DFT results

Compound  Symmetry  System  Method  Remark  Result  experimental value
CaSiF6  Fm-3m  -  DFT-LDA  -  wavenumber of the lowest-lying optical phonon at the Brillouin zone centre (negative if imaginary) -46.05 1/cm  -
BiMgCaCl  No. 166  -  HSE06+D3  without LO-TO splitting  maximum zone-center phonon frequency (no LO-TO splitting) 256 1/cm  -
Ni7Ta3  No. 12  -  r2SCAN+rVV10  -  formation energy from the elements -0.31 eV/atom  -
Al4Ni3Co  No. 47  +2% biaxial strain in the (100) plane, other dimensions held  MACE-MPA-0 (machine-learned potential)  -  energy relative to the unstrained structure 10.38 meV atom⁻¹; avg. in-plane stress (+ = tension) 6.598 GPa  -
ScSr2O3F  No. 129  -  r²SCAN  -  formation energy from the elements -3.56 eV/atom  -
TaKO3  No. 221  -  r²SCAN  -  bulk modulus 209 GPa  bulk modulus 230 GPa
CdSnAs2  P-4m2  -  mBEEF  -  average volume per atom 28.6 Å^3/atom  -
TiTe3  No. 11  -  G0W0@r2SCAN  -  reduction in band dispersion at EF by G₀W₀ corrections to r²SCAN -9 %; r2SCAN+G0W0 occupied QP bandwidth 6.28 eV; quasiparticle renormalization factor Z at EF from G₀W₀ on top of r²SCAN 0.678  -
SrGaO4B  No. 55  -  r²SCAN  -  powder d_eff 0.00 pm/V; d_max for E(2ω) ∥ E(ω) 0.00 pm/V  -
PtNa2Se2  No. 36  calcium at the sodium position (Ca_Na), site 4a at 0 0.06 0  r2SCAN with HSE06 band edges  -  transition level ε(+/−) measured from the VBM 1.58 eV; transition level ε(+/−) measured down from the CBM 0.24 eV  -
rhombohedral NaAsF6  No. 148  -  r²SCAN  -  Froehlich coupling parameter of the electron polaron 4.36; polaron binding energy for electrons 228 meV; polaronic electron mass 2.8 mₑ; valence-band Fröhlich constant 21.8; mean longitudinal optical phonon energy 49 meV  -
Al3IrY10  No. 194  -  r²SCAN  -  average net Bader charge per Y atom 1.01 e; average net Bader charge per Ir atom -3.26 e; average net Bader charge per Al atom -1.97 e  -
Nb2O5(110) (B-type pentoxide type)/Pt(001) interface  -  -  r2SCAN+rVV10  this method failed a lab check: a work of adhesion's change between two substrates  reversible work per unit area to separate the interface into two free surfaces 1.11 J m⁻²; metal–substrate work of adhesion Wa (not exceeding 2σ_metal) 1.11 J m⁻²; θc 124 °  -
In2RhSc6  No. 189  -  r²SCAN  -  magnetic moment on the rhodium atom 0.08 μ_B; magnetic moment on the indium atom -0.06 μ_B  -
AlBNP  Pmm2  -1.2% uniaxial strain along [001]  PET-MAD-S 1.6 (machine-learned potential)  doubtful: it relaxed to a cell whose proportions differ from the given one's by over 8%  average volume per atom 11.3 Å^3/atom  -
NiSr2Si2  No. 12  -  r²SCAN  -  principal component of the electric field gradient at the nickel site -1.83 ×10²¹ V/m²; ηQ(Ni) 0.17; magnitude of e²qQ/h at the Ni site 7.18 MHz; highest nuclear quadrupole resonance frequency of nickel 3.61 MHz  -